{"formula": "CaCu5-type SrPt5", "xc": "r²SCAN-L", "conventional cell volume (Z = 1) [Å³]": 114.8}
{"formula": "BaBi(CO3)2", "sg": "C2/c, no. 15", "xc": "DFT-r2SCAN", "conventional cell volume [Å³]": 601.6, "number of formula units Z": 4}
{"formula": "AgRu", "sg": "P4/mmm, no. 123", "xc": "SevenNet-l3i5 (machine-learned potential)", "unit cell volume (Z = 1) [Å³]": 31.47}
{"formula": "Cu3Zn2Al", "sg": "Cmmm, no. 65", "xc": "DFT-HSE06", "unit cell volume [Å³]": 156.6, "number of formula units Z": 2, "volume per atom [Å³]": 13.05}